## ZnSiN2 in R3m, +1.5% biaxial strain in the (0001) plane
r²SCAN+D4 results
electron band mass: 0.24 m0

## ZnGeN<sub>2</sub> in R-3m
DFT-PBEsol results
electron band mass: 0.43 m0

## RbAgBi2O4 in C2
DFT-PBE results
electron band mass: 0.75 m0

## rock-salt SrO in Fm-3m, +0.5% biaxial strain in the (111) plane
PBEsol+D3 results
electron band mass: 0.48 m0
experiment: unstrained SrO (Fm-3m): electron mass = 0.77 m_e (polaron, Hall mobility)

## ScInN<sub>2</sub> in R-3m
vdW-DF2 results
electron band mass: 0.18 m0

## BeZnS<sub>2</sub> in P3m1
DFT (LDA) results
electron band mass: 0.45 m0

## zinc-blende GaAs, uniaxial strain ∥ [001]: -1.5%
DFT-PBE results
electron band mass: 0.02 m0
experiment: unstrained GaAs (zinc blende, F-43m): electron mass = 0.067 m_e (0 K)

## KBiS2 in R-3m
DFT-r2SCAN results
electron band mass: 0.27 m0

## ScAl2N3 in I-4m2, on the lattice of GaAl2N3
DFT-PBE results
electron band mass: 0.46 m0

## Cs<sub>4</sub>H<sub>3</sub>F in Pm-3m
DFT-PBEsol results
electron band mass: 0.42 m0

## GaAl2P3 in I-4m2, -0.8% uniaxial strain along [001]
r²SCAN+D3(BJ) results
remark: doubtful
electron band mass: 0.34 m0

## YScGaN<sub>3</sub> in P3m1
DFT-PBE results
electron band mass: 0.36 m0

## Al<sub>3</sub>P<sub>2</sub>N in P3m1
DFT-r2SCAN results
electron band mass: 0.21 m0

## Sr4TeSe3 in Pm-3m
DFT-PBEsol results
electron band mass: 0.36 m0

## HgZnS<sub>2</sub> in P6<sub>3</sub>mc, ε = +2.25% along [1-100], all other strain components zero
PBE+D3(BJ) results
electron band mass: 0.08 m0

## Ac<sub>2</sub>O<sub>2</sub>Te in Amm2
r²SCAN+rVV10 results
electron band mass: 1.44 m0

## SrPbMgS<sub>4</sub> in I-4
DFT-r2SCAN results
electron band mass: 0.94 m0

## CuZn<sub>4</sub>PS<sub>3</sub> in P3m1
DFT-r2SCAN results
electron band mass: 0.19 m0

## LiBeSb in P4/nmm
DFT (LDA) results
remark: doubtful
electron band mass: 0.66 m0

## HfSiO4 in I41/amd
GLLB-SC results
remark: doubtful
electron band mass: 2.17 m0

## TiWO<sub>5</sub> in I4mm
r²SCAN+rVV10 results
remark: doubtful
electron band mass: 0.41 m0

## SrSnS<sub>2</sub> in Pm
r²SCAN+rVV10 results
electron band mass: 0.23 m0

## Ca<sub>2</sub>ZnN<sub>2</sub> in I4/mmm
PBE+D3(BJ) results
electron band mass: 1.20 m0

## wurtzite MgS in P6<sub>3</sub>mc
SCAN results
electron band mass: 0.28 m0

## β-SiC, uniaxial strain ∥ [001]: -2%
DFT-PBEsol results
remark: doubtful: the result may have an error that comes from the set-up or the analysis
electron band mass: 0.29 m0
experiment: unstrained SiC (3C, F-43m): electron mass = 0.32 m_e (conductivity)

## Cs2TiBrICl4 in I4mm
optB88-vdW results
electron band mass: 2.51 m0

## rutile HfO<sub>2</sub>
DFT-PBE results
electron band mass: 0.76 m0

## BiCl<sub>3</sub> in P-31c
r²SCAN+D4 results
electron band mass: 0.58 m0

## zinc-blende InP, +1.5% equibiaxial strain in (001), other strain components zero
vdW-DF-C09 results
remark: doubtful: the gap is so narrow that the bands may be inverted
electron band mass: 0.03 m0
experiment: unstrained InP (zincblende, F-43m): electron mass = 0.077 m_e (300 K)

## B1 CsF, -3% equibiaxial strain in (001), other strain components zero
DFT-r2SCAN results
electron band mass: 0.57 m0

## KH in Fm-3m
rSCAN results
electron band mass: 0.52 m0